Simulation summary

Compound & Space group & Case & Functional & Lowest zone-centre optic mode frequency (negative when imaginary) [cm-1] \\
\hline
ordered Mg$_{0.5}$Zn$_{0.5}$O & P$\bar{6}$m2 & +2% uniaxial deformation along [1$\bar{1}$00], cell otherwise fixed & PET-OMat-S (machine-learned potential) & 191.2 \\